Simulation summary

When rhombohedral LaMgPdCu (space group No. 160) is calculated with DFT (r2SCAN), the electric field gradient (EFG) Vzz at copper nuclei is 5.05 ×10²¹ V/m², the asymmetry parameter of the electric field gradient at Cu is 0.00, the magnitude of the Cu quadrupole coupling constant is 26.9 MHz and the Cu NQR frequency ν_NQR (highest line) is 13.4 MHz. When rhombohedral MgIn₂SiO₆ (space group No. 148) is calculated with DFT-PBEsol, the low-frequency dielectric constant is 21.8. We ran DFT-PBEsol on trigonal ZnMoN₂ (space group No. 164) and found that its calculated band gap is 0.00 eV. We ran r²SCAN+rVV10 with HSE06 band edges on Se on P's site in BaP3 (space group C2/m) (site 8j at 0.08 0.27 0.71) and found that its zero-phonon line energy E_ZPL for capture of a hole by the defect with charge 0 is 0.93 eV, its dFC (hole capture, initial charge state 0) is 0.46 eV, its average vibrational quantum for hole capture by a center of charge 0 is 19 meV, its Huang–Rhys factor (lower bound) for hole capture in the 0 charge state is 24.5, its classical barrier ΔEb for non-radiative hole capture in the 0 charge state is 0.12 eV and its photoluminescence peak energy for radiative recombination of a valence-band hole with the defect in charge state 0 is 0.47 eV. When Co4Ni3Ga (space group I4/mmm) (+0.5% biaxial strain in the (001) plane) is calculated with DFT-PBEsol, the a-axis lattice constant is 3.472 Å, the length of lattice vector c is 14.22 Å, the ρ is 9.327 g/cm3, the mean nearest-neighbour distance is 2.439 Å, the minimum first-shell distance around Co is 2.434 Å and the longest Co–neighbour distance in the first coordination sphere is 2.524 Å. When LaZn₅(101̄0) deposited on CuAlTe₂(001) is calculated with r²SCAN+rVV10, the shortest nearest-neighbor distance across the interface is 2.49 Å and the interfacial dipole energy is -1.19 eV. When a C_O-N_O pair in alpha-quartz SiO₂ (space group No. 154) is calculated with PBE0, the donor level (1+/0) above Ev is 3.86 eV. When ZrMo2Si6 (space group C222) is calculated with PET-MAD-S 1.6 (machine-learned potential), the bulk elastic modulus is 171 GPa. When rhombohedral SrPdF₆ (space group No. 148) is calculated with PET-MAD-S 1.6+D3(BJ) (machine-learned potential), the softest optical mode frequency at q = 0 (negative if unstable) is 96.50 1/cm. When holes in Na2HPO3 (space group P21/c) is calculated with HSE06 + spin-orbit coupling (remark: The holes are so heavy that they may hop rather than move in bands, which the calculation assumes), the S (900 K, doping 1e+18 cm⁻³) is 860 μV/K, the S (900 K, doping 1e+19 cm⁻³) is 662 μV/K, the S (900 K, doping 1e+20 cm⁻³) is 464 μV/K and the S (900 K, doping 1e+21 cm⁻³) is 266 μV/K. We ran SevenNet-l3i5 (machine-learned potential) on tetragonal Nb₂W₂CN (space group No. 119) and found that its single-crystal elastic constant C44 is 60.16 GPa, its VRH Poisson's ratio is 0.336, its longitudinal wave velocity of the polycrystalline aggregate is 4.883 km/s, its isotropic aggregate VS is 2.430 km/s and its Debye temperature from elastic constants is 344.5 K. When hexagonal Cr₃SnGe₂ (space group No. 191) is calculated with SevenNet-l3i5 (machine-learned potential) (remark: without LO-TO splitting), the highest Γ-point phonon frequency is 316 1/cm. We ran DFT (r2SCAN) on tetragonal BaAu₂Ge₂ (space group No. 129) and found that its L* (CIELAB colour) is 76, its a* (CIELAB colour) is 1, its colour coordinate b* is 4 and its chroma (C*ab) is 4. When Co substituting for Fe in LiSr2Fe2N3 (space group C2/c) (1 in 8) is calculated with hybrid DFT (HSE06), the calculated widest gap in the density of states around EF is 1.675 eV, the calculated occupied-unoccupied gap is 1.675 eV, the total magnetization of the cell is 1 Bohr magnetons and the maximum spin magnetic moment on a single atom is 3.010 Bohr magnetons. We ran DFT (r2SCAN) on cubic MgPtZn₄ (space group No. 216) and found that its ΔHf is -0.37 eV per atom. We ran DFT (r2SCAN) on orthorhombic Ca₂MgP₂ (space group No. 36) (at 600 K) and found that its lattice thermal conductivity (κl) along [100] is 2.5 W/m-K, its lattice thermal conductivity along the b axis is 1.6 W/m-K and its lattice thermal conductivity along the c axis is 2.0 W/m-K. We ran vdW-DF-cx on monoclinic ordered Zr₀.₅Ti₀.₅S₃ (space group No. 6) and found that its ρ is 3.57 g/cm3 and its decomposition energy ΔEd (compound minus competing phases) is 16 meV/atom. When monoclinic Ni₂Rh₂IrPt₂ (space group No. 12) is calculated with DFT (r2SCAN), the electric field gradient (EFG) Vzz at nickel nuclei is -2.47 ×10²¹ V/m², the asymmetry parameter of the electric field gradient at Ni is 0.37, the magnitude of the Ni quadrupole coupling constant is 9.67 MHz, the Ni NQR frequency ν_NQR (highest line) is 4.94 MHz and the electric field gradient (EFG) Vzz at rhodium nuclei is 0.38 ×10²¹ V/m². When cubic V₆IrPt (space group No. 200) is calculated with DFT (r2SCAN), the average V Bader charge is 0.79 e, the average Ir Bader charge is -2.43 e and the average Pt Bader charge is -2.30 e. When the orthorhombic Rb₂ZnH₄(001) surface (space group No. 62) (terminated by Rb over 2 H, from the bulk band edges) is calculated with DFT (r2SCAN), the VBM depth below vacuum is 4.33 eV. When Ti2V4O9 (space group P-3c1) is calculated with Boltzmann equation in r²SCAN+U (remark: without scattering by spins), the lattice thermal conductivity anisotropy κ_max/κ_min at 300 K (r2SCAN+U, BTE) is 1.10, the lattice thermal conductivity along the least conductive direction at 300 K (BTE, r2SCAN+U) is 14.10 W/m-K, the directionally averaged κL at 300 K (BTE, r2SCAN+U) is 15.04 W/m-K and the average lattice thermal conductivity at 300 K for a grain size of 50 nm (r2SCAN+U) is 6.9 W/m-K. We ran SevenNet-0 (machine-learned potential) on CSi5 (space group R32) (-1% biaxial strain in the (0001) plane) and found that its strain-induced change in total energy is 1.802 meV/atom and its mean biaxial stress (tension positive) is -1.762 GPa. When trigonal BaMoSbO₆ (space group No. 149) is calculated with PBEsol+DMFT, the largest paramagnetic-state d-shell local moment at long times is 0.689 Bohr magnetons and the largest instantaneous d-shell magnetic moment is 1.621 Bohr magnetons. When K3SbI6 (space group P21/c) is calculated with r²SCAN+rVV10, the 3p-projected electron count per K site in the occupied bands is 6.0, the band center ε_3p − E_VBM of occupied K states is -12.91 eV, the 5s-projected electron count per Sb site in the occupied bands is 2.0, the band center ε_5s − E_VBM of occupied Sb states is -7.85 eV, the 5p-projected electron count per Sb site in the occupied bands is 2.4 and the 5p-projected electron count per I site in the occupied bands is 5.5.